DFT results

r2SCAN meta-GGA predicts that BaPbBO3Br (space group P3) (+2.4% biaxial strain in the (0001) plane) has an out-of-plane strain normal to (0001) of -2.289 %.
r²SCAN+D3(BJ) gives HfZrS3Te (space group P3m1, #156) (under biaxial strain of +1.5% in the (0001) plane) an out-of-plane strain normal to (0001) of -0.714 %.